Simulation summary

β-titanium trichloride was studied in r2SCAN+rVV10, where its magnetic moment equals 0.00 μB per formula unit.
CaU3N6 (P-3m1, No. 164) was studied in DFT-r2SCAN (remark: the magnetic order is undecided), where its magnetic moment per formula unit equals 2.0 μB.